crystal & symmetry & method & result \\
\hline
Cs$_{2}$I$_{4}$O$_{11}$ & P2$_{1}$/c, monoclinic & r²SCAN & cell volume V 1322 Å³; number of formula units Z 4 \\
In2AlNAs2 & P3m1 & GGA-PBEsol & cell volume V (Z = 1) 131.0 Å³ \\
Y$_{4}$HfCN$_{4}$ & I4/m, tetragonal & PET-OMat-S (machine-learned potential) & cell volume V 285.8 Å³; number of formula units Z 2 \\
WMg$_{6}$ & Fm-3m, cubic & revTPSS & cell volume V 606.8 Å³; number of formula units Z 4 \\
Pt9Cd2In & P-3m1 & HSEsol+SOC & cell volume V (Z = 1) 186.9 Å³; volume per atom 15.57 Å³ \\
Mn(OH)Cl & P6$_{3}$mc, hexagonal & r²SCAN+rVV10 & cell volume V (8 atoms) 105.8 Å³ \\
InGaAl2P4 & Amm2 & TPSS & cell volume V 351.4 Å³; number of formula units Z 2 \\
LiCu$_{47}$Sn$_{16}$ & Cm, monoclinic & r²SCAN & cell volume V (128 atoms) 1800 Å³ \\
Zn4SSe3 & Pmmm & GGA-PBEsol & cell volume V 141.4 Å³; number of formula units Z 1 \\
ZnAl$_{2}$SiN$_{4}$ & I-42m, tetragonal & r²SCAN & cell volume V 165.0 Å³; number of formula units Z 2 \\
C$_{4}$H$_{9}$NO$_{4}$S & Pc, monoclinic & HSE06+D3 & cell volume V (38 atoms) 358.1 Å³ \\
CaPtZnAl$_{2}$ & I4mm, tetragonal & r²SCAN & cell volume V 190.4 Å³; number of formula units Z 2; volume per atom 19.04 Å³ \\